First-principles data

| formula | space group | functional | result |
|---|---|---|---|
| Ba3Mg3CuAu2 | P-62m | PET-OMAD-S (machine-learned potential) | cell volume (Z = 1) 251.8 Å³ |
| potassium hexafluorocobaltate(III) | Fm-3m, #225 | DFT-PBEsol | cell volume 664.9 Å³; number of formula units Z 4; volume per atom 16.62 Å³ |
| Lu$_{3}$Cu$_{3}$SeS$_{5}$ | P31m, #157 | DFT (r2SCAN) | cell volume (Z = 1) 238.5 Å³; volume per atom 19.87 Å³ |
| Na$_{2}$Ta$_{8}$C$_{9}$ | R-3m, #166 | DFT (r2SCAN) | cell volume (hexagonal axes, Z = 3) 713.1 Å³; volume per atom 12.51 Å³ |
| PbCdSn$_{2}$Se$_{4}$ | Imma, #74 | DFT-PBEsol | cell volume (32 atoms) 829.0 Å³ |
| Cu14AuZn | Amm2 | DFT (r2SCAN) | cell volume 384.3 Å³; number of atoms in the cell 32 |
| RbMnF$_{6}$ | P-1, #2 | r²SCAN+U | cell volume (8 atoms) 118.0 Å³ |
| Sr$_{2}$NiCuAs$_{2}$ | P-6m2, #187 | SevenNet-l3i5 (machine-learned potential) | cell volume (Z = 1) 133.4 Å³ |
| ordered AlSBr$_{0.25}$Cl$_{0.25}$I$_{0.5}$ | P1, #1 | rVV10 | cell volume (12 atoms) 336.3 Å³ |
| ordered Mg$_{0.5}$Cd$_{0.5}$S$_{0.5}$Se$_{0.5}$ | Pmm2, #25 | CHGNet 0.3.0 (machine-learned potential) | cell volume (12 atoms) 319.4 Å³ |
| SrRh$_{2}$P$_{2}$ | I4/mmm, #139 | DFT (r2SCAN) | cell volume (Z = 2) 184.9 Å³ |
| MgPb$_{2}$SnS$_{4}$ | C2/m, #12 | DFT (r2SCAN) | cell volume 383.6 Å³; number of formula units Z 2 |